DFT results

a fit to the RPA's screening (on r2SCAN's bands) gives monoclinic Zn2Sn2BiP3 (C2, monoclinic) an inverse screening length of 1.19 Å⁻¹.